TaSn4S6Se4 [P3m1] by rev-vdW-DF2 → unit cell volume (15 atoms) 352.3 Å³, volume per atom 23.49 Å³
Ag3Pd [I4/mmm] by r2SCAN+SOC → unit cell volume (Z = 2) 132.6 Å³
YIr6Ge3Si [P-6m2] by r2SCAN → unit cell volume (Z = 1) 169.1 Å³
P4Si2Ta [R3m] by optB86b-vdW → unit cell volume (hexagonal axes, Z = 3) 402.1 Å³, volume per atom 19.15 Å³
As24Ge16MnP7SbZn15 [P1] by r2SCAN → unit cell volume (64 atoms) 1418 Å³, volume per atom 22.16 Å³
insizwaite (Bi2Pt) by BLYP → unit cell volume 344.5 Å³, number of atoms in the cell 12
CuOSSb [R3m] by SevenNet-0 (machine-learned potential) → unit cell volume (hexagonal axes, Z = 3) 222.9 Å³
Ag5Sr [P6/mmm] by MS2 → unit cell volume (Z = 1) 127.3 Å³, volume per atom 21.22 Å³
O2Si [P6322] by MACE-MPA-0 (machine-learned potential) → unit cell volume 195.2 Å³, number of formula units Z 4
Bi2IO4Tm [P4/mmm] by HSE06 → unit cell volume (Z = 1) 145.6 Å³
Ag4AlGa2 [P-1] by r2SCAN → unit cell volume (7 atoms) 117.4 Å³, volume per atom 16.77 Å³
F6NaRh [R-3] by PBEsol → unit cell volume (hexagonal axes) 321.3 Å³, number of atoms in the cell 24, volume per atom 13.39 Å³